Simulation summary

Li4RhPdCd2 (#115) / DFT (r2SCAN) / volume-normalized absorption cross section of a small nanosphere in water (400–700 nm): 24 μm²/μm³ / volume-normalized absorption cross section of a small nanosphere in water (700–1350 nm): 4.5 μm²/μm³
InGa2N3 (#36), positive charge carriers (holes) / HSE06 + spin-orbit coupling / (S²σ/τ)_max at T = 300 K: 12 ×10¹⁰ W/(m K² s) / (S²σ/τ)_max at T = 600 K: 36 ×10¹⁰ W/(m K² s) / (S²σ/τ)_max at T = 900 K: 61 ×10¹⁰ W/(m K² s)
V4FeRh4 (#139) / DFT (r2SCAN) / stiffness coefficient c11: 273 GPa / stiffness coefficient c12: 207 GPa / stiffness coefficient c13: 193 GPa / stiffness coefficient c33: 281 GPa / stiffness coefficient c44: 125 GPa / stiffness coefficient c66: 45.3 GPa
La2Pd2Zn3 (#12) / DFT (r2SCAN) / D(EF): 0.52 per eV per atom
CaLa2TiO6 (#146) / MACE-MPA-0+D3(BJ) (machine-learned potential) / volume per atom: 13.6 Å3/atom
Ba2TaO5(001) surface (#62), Ba-terminated, with O beneath, from the bulk band edges / hybrid DFT (HSE06) / E_vac − E_CBM: 2.82 eV
YAuO2 (#166) / DFT (r2SCAN) (remark: with spin-orbit coupling) / signed distance to the hull of all other phases (positive above): 76 meV per atom
Rb2NaAlAs2 (#72) / r2SCAN+rVV10 / Vzz(Rb): -2.89 ×10²¹ V/m² / EFG asymmetry parameter η at the Rb site: 0.36 / abs(CQ) for Rb: 9.32 MHz / frequency of the uppermost Rb NQR line: 4.76 MHz / Vzz(Na): 1.17 ×10²¹ V/m² / EFG asymmetry parameter η at the Na site: 0.55
Fe11O12 (P-1) / r2SCAN+U / elastic shear modulus: 67.8 GPa / Young's modulus (Y): 180 GPa / Poisson's coefficient ν: 0.33 / mass density: 5.63 g cm⁻³ / inverse volume compressibility: 171 GPa / universal anisotropy index A^U: 0.14
NiSeS (#198), T = 600 K / DFT (r2SCAN) / cutoff frequency for 50% of the phonon heat transport in 100 nm grains: 80 1/cm / cutoff frequency for 90% of the phonon heat transport in 100 nm grains: 142 1/cm
CuScSb2S5 (#36), Sc on the Sb site, position 4a, x/a = 0, y/b = 0.35, z/c = 0.78 / r2SCAN+rVV10 with HSE06 band edges / (-2/0) charge transition level above the VBM: 1.56 eV / (-2/0) charge transition level below the CBM: 0.02 eV
ScO2 (C2/m), (010) surface, 6.7 Å film / DFT (PBEsol) / surface energy: 1.43 J/m²
HfZrPt12In2 (I4/mmm), +3% biaxial strain in the (110) plane / HSE12s / computed band gap Eg: 0.00 eV
Sc5Si3 (0001) on cubic C (111) / r2SCAN+rVV10 with HSE06 band edges (remark: this method failed a lab check: a barrier's change between two metals on one substrate) / Schottky barrier to the conduction band: 4.13 eV / Schottky barrier to the valence band: 1.18 eV
Hg2ZnSe3 (Imm2) / DFT (r2SCAN) / net magnetic moment μ: 0.00 μB/atom
RbHo2Cu3S5 (#63) / r2SCAN shifted to the HSE06 gap (remark: 4f levels left out) / computed absorption onset energy minus bandgap: 0.33 eV / threshold energy for direct absorption of 10 per micrometer: 3.10 eV / linear absorption coefficient (direct transitions, 589 nm): 0.00 per μm / ideal PCE at 0.5 μm absorber thickness (direct transitions only): 7.9 %
CrNbO4 (#109) / DFT (r2SCAN) / mass density: 5.33 g cm⁻³ / signed distance to the hull of all other phases (positive above): 9 meV per atom / cohesive energy: 6.25 eV atom⁻¹
SrBiO3 (#148) / hybrid DFT (HSE06) / computed lowest direct bandgap: 2.09 eV / computed band-gap energy (incl. SOC): 1.22 eV / computed minimum direct band gap with spin-orbit coupling: 2.02 eV
CeAuN (P4/nmm) / DFT (r2SCAN) / number of electrons in occupied 2p states per N atom: 3.6 / nitrogen 2p band centre (filled states only, valence band top at zero): -2.55 eV
CuAu-type NiPt / DFT (r2SCAN) / absorptive part of the interband relative permittivity at 3 eV: 12 / absorptive part of the interband relative permittivity at 5 eV: 5.2
TiIr2Al8 (#71) / DFT (r2SCAN) / ρλ figure of merit along the worst transport axis: 46.7 ×10⁻¹⁶ Ω m²
ordered NaSrZn0.5Hg0.5Bi (#115), (1,1) superlattice / HSEsol / computed band gap Eg: 0.39 eV
Tb6IrI10 (P-1) / r2SCAN+rVV10, without spin-orbit coupling, averaged at 300 K, over all directions / average hole effective mass: 2.46 m_e
Y3RuGa3Ge2 (P-62m) / DFT (r2SCAN) / elastic shear modulus: 61.3 GPa / Young's modulus (Y): 151 GPa / Poisson's coefficient ν: 0.23 / mass density: 6.76 g cm⁻³ / inverse volume compressibility: 91.3 GPa / universal anisotropy index A^U: 0.39